First-principles data

r²SCAN+rVV10 gives amorphous Al75Ti25 oxide (remark: a learned potential made the glass) a vibrational entropy at 300 K of 1.66 k_B per atom and a zero-point energy of 86.9 meV/atom.